Computed values

- Co2Pd2Ag5Sn3 in P3m1: DFT (PBE) (remark: another spin order may be lower) net magnetic moment per formula unit 3.03 μB